Calculated properties

1. CdAl2SiSb4 (I-42m): r2SCAN+rVV10 ε_static (point-charge screening) 13.3